Simulation summary

We ran AMSET without the carriers' screening of phonons (r²SCAN's bands fitted to HSE06's, with spin-orbit coupling) on AgCuIn10S16 [P-4m2] and found that its Fröhlich scattering fraction for electrons in the impurity-free crystal at 600 K is 98 %, its n-type power factor anisotropy at 600 K (AMSET, best-axis peak over worst-axis value at the same doping) is 1.0, its AMSET power factor at 600 K and optimal electron doping along the most favourable axis is 3.8 μW/(cm K²), its electrical conductivity σ calculated with AMSET for 10¹⁹ cm⁻³ electron doping at 600 K is 161 S/cm and its AMSET-calculated mobility at 600 K for an electron concentration of 10¹⁹ cm⁻³ is 101 cm²/(V s).
We ran AMSET without the carriers' screening of phonons (r²SCAN's bands fitted to HSE06's, with spin-orbit coupling) on chalcopyrite InLiSe<sub>2</sub> and found that its Fröhlich scattering fraction for electrons in the impurity-free crystal at 600 K is 97 %, its n-type power factor anisotropy at 600 K (AMSET, best-axis peak over worst-axis value at the same doping) is 1.2, its AMSET power factor at 600 K and optimal electron doping along the most favourable axis is 3.3 μW/(cm K²), its electrical conductivity σ calculated with AMSET for 10¹⁹ cm⁻³ electron doping at 600 K is 58 S/cm and its AMSET-calculated mobility at 600 K for an electron concentration of 10¹⁹ cm⁻³ is 36 cm²/(V s).